First-principles data

According to r2SCAN, Ag₂Zr(BO₃)₂ [C2/m, #12] has an effective hole mass parallel to b of 1.2 m_e, a hole eff. mass (4° from bc-plane normal) of 2.9 m_e and a hole effective mass m_h* at 4° from [001] of 5.6 m_e.
According to r2SCAN, BaEu2Ti2O7 [I4/mmm] has an effective hole mass parallel to the ab plane of 21 m_e.
At the r²SCAN+rVV10 level, Hg3PaSe2F6 [C2/m] shows a hole eff. mass (27° from ab-plane normal) of 3.9 m_e, an effective hole mass parallel to b of 4.4 m_e and a hole effective mass m_h* at 13° to the [10−1] axis of 10 m_e.
According to r²SCAN+rVV10, C9H10N2O4S [P21] has an effective hole mass parallel to b of 1.1 m_e and a hole effective mass along the a axis of 7.9 m_e.
According to r²SCAN+rVV10, C₁₆H₃₀NiO₆ [P-1, #2] has a hole effective mass at 18° from the b axis of 34 m_e.
According to r2SCAN, ordered Ba₀.₅Sr₀.₅CdOS [P3m1, #156] has an effective hole mass parallel to the ab plane of 1.7 m_e and a hole mass parallel to the c-axis of 2.2 m_e.
At the r²SCAN+U+rVV10 level, TlMgTiBr6 [Cc] shows an effective hole mass parallel to b of 4.7 m_e, an effective hole mass along a direction 16° from the a axis of 12 m_e and a hole eff. mass (16° from ab-plane normal) of 35 m_e.
According to r²SCAN+U, V2O3F [Amm2] has an effective hole mass parallel to b of 1.7 m_e, a hole mass parallel to the c-axis of 1.7 m_e and a hole effective mass along the a axis of 5.5 m_e.
According to r2SCAN, Ge(SO4)2 [R3] has an effective hole mass parallel to the ab plane of 16 m_e and a hole mass parallel to the c-axis of 11 m_e.
According to r2SCAN, CsSc₃F₁₀ [Pmma, #51] has a hole mass parallel to the c-axis of 1.6 m_e and an effective hole mass parallel to b of 13 m_e.
At the r²SCAN+rVV10 level, MgMnSb₂S₄Br₂ [C2/m, #12] shows an effective hole mass parallel to b of 2.2 m_e, an effective mass of holes normal to the (100) plane of 2.9 m_e and a hole mass parallel to the c-axis of 11 m_e.
At the r²SCAN+rVV10 level, C₉H₁₄N₄O₄ [P2₁, #4] shows an effective hole mass parallel to b of 17 m_e, a hole effective mass m_h* at 11° to the [101] axis of 19 m_e and a hole effective mass m_h* at 8° to the [10−1] axis of 27 m_e.
At the r²SCAN+rVV10 level, KHg2AlSe4 [I222] shows a hole mass parallel to the c-axis of 0.96 m_e, an effective hole mass parallel to b of 1.5 m_e and a hole effective mass along the a axis of 1.6 m_e.
At the r²SCAN+rVV10 level, KMgInBr₆ [P-31c, #163] shows an effective hole mass parallel to the ab plane of 3.9 m_e and a hole mass parallel to the c-axis of 4.8 m_e.
According to r2SCAN, FrGd₂F₇ [Cmmm, #65] has a hole effective mass along the a axis of 6.5 m_e.
At the r2SCAN level, K3SnF7 [Cm] shows a hole eff. mass (4° from ab-plane normal) of 8.6 m_e and an effective hole mass parallel to b of 17 m_e.
According to r²SCAN+rVV10, Rb2Cr2US6 [C2/m] has a hole effective mass along the a axis of 1.9 m_e and an effective hole mass parallel to b of 33 m_e.
According to r2SCAN, KRhF₆ [R-3m, #166] has a hole mass parallel to the c-axis of 32 m_e.
According to r2SCAN, Bi₃NF₆ [Pbcm, #57] has an effective hole mass parallel to b of 0.36 m_e.
According to r²SCAN+U, Li₂VBr₄ [Cmmm, #65] has a hole mass parallel to the c-axis of 4.6 m_e, a hole effective mass along the a axis of 8.7 m_e and an effective hole mass parallel to b of 16 m_e.
At the r²SCAN+U level, Mg₆NiFeO₈ [Pmmm, #47] shows an effective hole mass parallel to b of 8.4 m_e and a hole mass parallel to the c-axis of 33 m_e.
According to r²SCAN+rVV10, C₁₂H₁₇ClN₂OS [P-1, #2] has a hole eff. mass (3° from bc-plane normal) of 44 m_e.
According to r2SCAN, FeAl₂Se₄ [I-4, #82] has an effective hole mass parallel to the ab plane of 5.2 m_e.
At the r2SCAN level, CaHf₇O₁₅ [P1, #1] shows a hole mass parallel to the c-axis of 1.3 m_e, a hole effective mass m_h* at 6° to the [110] axis of 3.3 m_e and a hole effective mass m_h* at 4° to the [1−10] axis of 6.5 m_e.